Simulation summary

Formula & Symmetry & Functional & Result \\
\hline
SrCa$_2$Ir & Cmcm, orthorhombic & PET-MAD-S 1.6 (machine-learned potential) & cell volume V (16 atoms) 496.1 Å³ \\
GeBr4 & P-43m & rev-vdW-DF2 & cell volume V 175.3 Å³; number of atoms in the cell 5 \\
rhombohedral GeSe & R3m & r2SCAN+rVV10 & cell volume V (hexagonal axes, 6 atoms) 137.7 Å³; volume per atom 22.95 Å³ \\
Y3Se2S2 & C2/m & r2SCAN+rVV10 & cell volume V (14 atoms) 352.2 Å³ \\